DFT results

Compound	Space group	Case	Functional	Remark	Substitution energy [eV]
Ge2Sb4S3Te5	Cm	Al substitutional on Ge (site 2 of 2), on 1 of 6 sublattice sites	LDA	doubtful: it includes the strain energy of another functional's geometry	-0.38
Hf4Zr3Ti	Pmn2_1	Y substitutional on Zr (site 1 of 2), on 1 of 12 sublattice sites	PBEsol	-	0.43
ilmenite-type LiNbO3	R-3	S substitutional on O, on 1 of 24 sublattice sites	r²SCAN	-	3.57
CdInAlSe4	I-4	S substituting for Se, 1 in 20	r²SCAN	-	-0.22